Q: What does r²SCAN give for PaPuGe<sub>2</sub>O<sub>8</sub> (I-4m2, #119)?
A: The magnetic moment per atom is 0.42 μ_B/atom.

Task: estimate the r2SCAN+rVV10 result for C4H10ClN (Pnma).
Answer: hull distance 99 meV atom⁻¹, crystal binding energy relative to isolated atoms 4.06 eV atom⁻¹ and calculated density 1.26 g/cc

Q: What does PBEsol with spin–orbit coupling give for ZrPtAl (P-62c, #190)?
A: The unscreened plasma frequency is 1.8 eV, the square root of the mean-square Fermi velocity is 0.22 ×10⁶ m/s, the total DOS at the Fermi level (both spins) is 0.43 per eV per atom, the λ<sub>ep</sub> is 0.42, the transport EPC parameter is 0.41 and the λ<sub>tr</sub>-weighted median phonon energy is 13 meV.

Q: What does r²SCAN give for W<sub>2</sub>Ir<sub>9</sub>Pt (P4/mmm, #123)?
A: The W 5d electron count per atom (filled states) is 4.8, the barycentre of the filled part of the W 5d band referenced to the Fermi energy is -4.06 eV, the Ir 5d electron count per atom (filled states) is 7.8, the barycentre of the filled part of the Ir 5d band referenced to the Fermi energy is -3.82 eV, the Pt 5d electron count per atom (filled states) is 8.9 and the barycentre of the filled part of the Pt 5d band referenced to the Fermi energy is -3.79 eV.

Q: What does r²SCAN give for WPd<sub>4</sub>Pt<sub>4</sub> (I4/mmm, #139)?
A: The DOS(E<sub>F</sub>) (with SOC) is 0.91 per eV per atom.

Task: estimate the HSE06 result for promethium on the lithium site in Li<sub>6</sub>NBr<sub>3</sub> (Ibca, #73) (16f lattice site located at 0.18, 0.14, 0.69) (remark: 4f levels left out).
Answer: (+2/+1) level relative to the valence band maximum 2.25 eV, (+2/+1) level's depth below the conduction band minimum 1.23 eV, (+1/0) level relative to the valence band maximum 3.02 eV, (+1/0) level's depth below the conduction band minimum 0.47 eV, (0/-1) level relative to the valence band maximum 3.40 eV and (0/-1) level's depth below the conduction band minimum 0.09 eV

Task: estimate the r²SCAN result for RbSeO<sub>2</sub>F (P2<sub>1</sub>/m, #11).
Answer: hole mass 23° off the a-axis 2.6 m0, effective hole mass 3° away from the [101] direction 5.3 m0 and hole effective mass along the b axis 10 m0

Q: What does r²SCAN give for SnGe<sub>3</sub> (P-4m2, #115)?
A: The vibrational free energy F<sub>vib</sub> at T = 50 K is 30 meV atom⁻¹, the vibrational free energy F<sub>vib</sub> at T = 100 K is 26 meV atom⁻¹, the vibrational free energy F<sub>vib</sub> at T = 200 K is 6 meV atom⁻¹, the vibrational free energy F<sub>vib</sub> at T = 298 K is -25 meV atom⁻¹, the vibrational free energy F<sub>vib</sub> at T = 600 K is -162 meV atom⁻¹ and the vibrational free energy F<sub>vib</sub> at T = 1000 K is -404 meV atom⁻¹.

Q: What does r2SCAN+SOC give for Nb substituting for Si in Y5Si3 (P63/mcm) (1 in 12) (remark: doubtful: it includes the strain energy of another functional's geometry)?
A: The substitutional energy is 3.77 eV.

Q: What does r²SCAN give for hexagonal iron monogermanide (P6/mmm, #191)?
A: The E<sub>form</sub> is 0.01 eV atom⁻¹.

Task: estimate the r2SCAN+U result for BaIn2CrF8 (P-1).
Answer: effective hole mass 12° away from the [110] direction 8.3 m0 and effective hole mass 11° away from the [1−10] direction 16 m0

Q: What does r²SCAN give for CuIn2AsS2 (I-4m2)?
A: The E<sub>form</sub> is -0.52 eV atom⁻¹.